{"compound": "SnPt2S3Se3", "space_group": "P3m1", "system": "-0.8% biaxial strain in the (0001) plane", "method": "HSE06+D3", "lattice strain perpendicular to the (0001) planes [%]": 1.294}